GdTaO4 (P2/c) by r²SCAN => Vzz at the Gd nucleus -8.39 ×10²¹ V/m², asymmetry parameter η of the Gd EFG tensor 0.22, absolute value of eQV_zz/h at the gadolinium nucleus 257 MHz, position of the highest-frequency peak in the gadolinium NQR spectrum 130 MHz, Vzz at the Ta nucleus -28.6 ×10²¹ V/m², asymmetry parameter η of the Ta EFG tensor 0.23
D022 NbNi3, under biaxial strain of -1.5% in the (001) plane by r²SCAN => ε⊥ (normal to the (001) plane) 1.562 %
Ta4ZnSiC2 (P-6m2) by r²SCAN => volume per atom 14.0 Å³ per atom
orthorhombic MgO4RhZn (Imma) by PBEsol+U => optical permittivity ε_opt 7.66, ionic part of the relative permittivity 5.56, real part of the refractive index 2.77, optical birefringence 0.538, reflectance R (hν < Eg) 0.220, electronic polarizability volume 12.3 Å³ per formula unit
orthorhombic B3Ba2Ca2ClO9Sr (C222_1) by r²SCAN => E_f -3.07 eV per atom
cubic Al8NiPt3 (Pm-3m) by HSE06 (remark: doubtful) => electronic density of states near the Fermi level (within about 0.4 eV) 0.291 states/eV per atom
monoclinic LiS2Sb (C2/c), mobile holes (h⁺) by r2SCAN with spin–orbit coupling (remark: The undoped crystal's own electrons and holes change the coefficient by 10 μV/K or more up to 10¹⁸ per cm³ at 600 K and up to 10¹⁹ at 900 K, and the second set's often at heavier doping and lower temperature too. Those values hang on the gap, and on giving electrons and holes the same relaxation time. r2SCAN usually makes a gap too narrow. HSE06 gives these bands a gap of 0.92 eV) => (PF/τ)_max (300 K) 2.5 ×10¹⁰ W/(m K² s), (PF/τ)_max (600 K) 7.7 ×10¹⁰ W/(m K² s), (PF/τ)_max (900 K) 19 ×10¹⁰ W/(m K² s)
Ag3PO4 (C2/c) by r²SCAN => silver 4d occupation number per atom 9.9, normalized first moment of the occupied Ag 4d projected density of states about the VBM -2.59 eV, phosphorus 3p occupation number per atom 1.1, normalized first moment of the occupied P 3p projected density of states about the VBM -6.61 eV, oxygen 2p occupation number per atom 5.1, normalized first moment of the occupied O 2p projected density of states about the VBM -4.46 eV